First-principles data

Within PET-OMat-S (machine-learned potential), B4SbAs3 in P-43m is found to have a conventional cell volume (Z = 1) of 120.5 Å³.
Pb₂SrBr₆ in C2/m was studied in r2SCAN+rVV10, where its conventional cell volume (18 atoms) equals 639.5 Å³.
Within rev-vdW-DF2, Au₄CsRbP₂ in I4̄m2 is found to have a unit cell volume of 529.5 Å³ and a number of formula units Z of 2.
Within r2SCAN, Zn₃Au₂Cu₂ in R3̄m is found to have a unit cell volume (hexagonal axes, 21 atoms) of 300.7 Å³.
Within r2SCAN, BaGaH5 in R32 is found to have a cell volume (hexagonal axes) of 264.6 Å³ and a number of formula units Z of 3.
AuLaSi in Cmcm was studied in HISS, where its unit-cell volume equals 278.7 Å³ and its number of atoms in the cell equals 12.
Within MS2, rock-salt LaP is found to have a cell volume V (Z = 4) of 219.7 Å³.
Within r2SCAN, GaIn₃Pd₄ in P4/mmm is found to have a conventional cell volume (8 atoms) of 133.8 Å³.
Within r2SCAN+rVV10, SnCdK₂Te₄ in I4̄2m is found to have a unit cell volume of 541.6 Å³, a number of formula units Z of 2 and a volume per atom of 33.85 Å³.
AgH₃C₅O₃S in P1̄ was studied in r2SCAN, where its volume of the unit cell equals 287.6 Å³ and its number of atoms in the cell equals 26.
BaBS₃ in P1 was studied in r2SCAN, where its conventional cell volume (Z = 2) equals 257.8 Å³.
Within r2SCAN, HfGdO₂N in Pnma is found to have a volume of the conventional unit cell of 262.0 Å³ and a number of atoms in the cell of 20.
Au₆Sr₃Ba in Amm2 was studied in r2SCAN, where its unit-cell volume equals 566.1 Å³, its number of atoms in the cell equals 20 and its volume per atom equals 28.30 Å³.
Within rev-vdW-DF2, CoTeI in P21/m is found to have a unit-cell volume (Z = 2) of 152.0 Å³ and a volume per atom of 25.33 Å³.
Within PBEsol, β-Ti is found to have a unit-cell volume (2 atoms) of 32.87 Å³ and a volume per atom of 16.44 Å³.
Mn₂NaRbP₂ in P4/nmm was studied in r2SCAN+rVV10, where its unit cell volume equals 255.0 Å³, its number of formula units Z equals 2 and its volume per atom equals 21.25 Å³.
inverse spinel In₂CdS₄ in Imma was studied in r2SCANh, where its unit-cell volume equals 646.0 Å³, its number of atoms in the cell equals 28 and its volume per atom equals 23.07 Å³.
Cu₄W in C2/m was studied in r2SCAN, where its cell volume V equals 127.1 Å³ and its number of atoms in the cell equals 10.
ZnIrY₂ in P4/mmm was studied in r2SCAN, where its cell volume (Z = 1) equals 85.06 Å³.
ZnMg₄Se₅ in R3m was studied in PBEsol, where its volume of the unit cell (hexagonal axes) equals 760.8 Å³, its number of formula units Z equals 3 and its volume per atom equals 25.36 Å³.
Within r2SCAN, ZrPt₂Ge in Cmcm is found to have a cell volume of 269.1 Å³ and a number of atoms in the cell of 16.
Within r2SCAN, Al₃Pr₂Ge₄ in Cmce is found to have a unit-cell volume (36 atoms) of 735.8 Å³.
NiCu₂SiO₄ in P2/m was studied in AM05+U, where its volume of the unit cell equals 78.21 Å³ and its number of atoms in the cell equals 8.
Within PBEsol, CdZnTe2 in P3m1 is found to have a volume of the conventional unit cell (4 atoms) of 124.0 Å³.
Within LDA, ZrHfN2 in P4/mmm is found to have a unit cell volume of 45.48 Å³, a number of atoms in the cell of 4 and a volume per atom of 11.37 Å³.
NiPdGeSi in Pmm2 was studied in PBE, where its unit cell volume (Z = 1) equals 56.66 Å³ and its volume per atom equals 14.17 Å³.
Cu₂Gd₂O₂TeS in P4mm was studied in r2SCAN, where its conventional cell volume (Z = 1) equals 137.6 Å³.
MgHf₄N₂Se in P6̄m2 was studied in SevenNet-0 (machine-learned potential), where its conventional cell volume (Z = 1) equals 131.6 Å³.
Within PBEsol, V₂TaN in C2/m is found to have a volume of the conventional unit cell of 96.87 Å³, a number of formula units Z of 2 and a volume per atom of 12.11 Å³.
Within optB88-vdW, HfSSe in P2/m is found to have a unit-cell volume (Z = 2) of 142.7 Å³ and a volume per atom of 23.79 Å³.
PuSb in Fm-3m was studied in r2SCAN, where its unit cell volume equals 253.3 Å³, its number of atoms in the cell equals 8 and its volume per atom equals 31.67 Å³.
NaCl-type CdS was studied in PBE, where its cell volume V equals 165.2 Å³, its number of atoms in the cell equals 8 and its volume per atom equals 20.64 Å³.